Simulation summary

tetragonal Cs₃HF₂ (I4/mmm, tetragonal) by r2SCAN+rVV10 → mean atomic volume 27.3 Å^3/atom
hexagonal Mg₂Sc₂O₅ (P6₃/mmc, hexagonal), -4.5% [1-100] uniaxial strain, lateral dimensions fixed by rigid-ion Morse (force field) → elastic strain energy 21.12 meV atom⁻¹, longitudinal stress in uniaxial tension (+) or compression (−) -12.38 GPa
CoPtH6 (R-3) by rSCAN → net magnetization 0.12 Bohr magnetons per atom
monoclinic Cs₃Sm₂AcTe₆ (C2/m, monoclinic) by r2SCAN+rVV10 → effective electron mass at 5° to the ab-plane normal 0.64 m_0, effective mass of electrons in the plane perpendicular to that direction 0.44 m_0